DFT results

compound; symmetry; case; theory; remark; max. atomic spin moment m_s [μB]
Ba2RuAlO6; Fm-3m, No. 225; -; rSCAN; not the ground state; 1.905
Cu2MoCl6; R3, No. 146; ultrathin sheet, 2-layer slab; HSE06+D3(BJ); -; 1.598
stannite CuMn2InSe4; -; -; r2SCAN+rVV10; -; 4.340
Mg2Cd2CoCu3; P4/mmm; 2 + 2 superlattice; DFT-PBEsol; doubtful: differences from other cells or methods may come from unequal k-meshes, smearings or other settings; 1.088